Simulation summary

Sm(SeO3)Cl (Pnma), Zr substituting for Sm by r2SCAN with HSE06 band edges (remark: further charges may be stable; 4f levels left out) => transition level above valence band (+1/-1) 3.83 eV, transition level below conduction band (+1/-1) 2.21 eV
C12H10Dy2O16 (P-1), vacant O site, atomic position 2i: 0.02, 0.82, 0.51 by r2SCAN+rVV10 with HSE06 band edges (remark: 4f levels left out) => transition level above valence band (+2/0) 2.04 eV, transition level below conduction band (+2/0) 2.67 eV
MgO, Al–B defect pair (Al_Mg–B_Mg) by HSE (remark: Al_Mg–B_Mg(-1) has rearranged away from the named sites; Al_Mg–B_Mg(-3) can rearrange into a lower defect; Al_Mg–B_Mg(-3) has rearranged away from the named sites; the host may rearrange around Al_Mg–B_Mg(-3); some electrons of Al_Mg–B_Mg(-3) may be the host's own; Al_Mg–B_Mg can rearrange into a lower defect) => transition level above valence band (-1/-3) 6.32 eV, transition level below conduction band (-1/-3) 0.22 eV
Ba2ZnMoO6 (Fm-3m), Nb substituting for Mo by HSE => transition level above valence band (+1/-1) 0.77 eV, transition level below conduction band (+1/-1) 2.85 eV